crystal	symmetry	theory	result
Ga<sub>4</sub>PdIr<sub>3</sub>Sr<sub>2</sub>	P-4m2, No. 115	DFT (r2SCAN)	cell volume per atom 19.1 Å³ per atom
Ga<sub>8</sub>PdNi<sub>3</sub>	Pm-3m, No. 221	MACE-MPA-0 (machine-learned potential)	compression modulus 90 GPa